DFT results

PBEsol gives orthorhombic Al2 Ge1 Mn2 Si1 (#74) a ΔE_mix vs. P4/nmm MnAlGe and P4/nmm MnAlSi of 1.076 meV atom⁻¹, a Voigt-Reuss-Hill Poisson ratio ν_VRH of 0.292, a vL (polycrystal) of 6.741 km s⁻¹, a speed of sound (shear waves, polycrystal) of 3.656 km s⁻¹ and an elastic-constant Debye temperature TD of 504.0 K.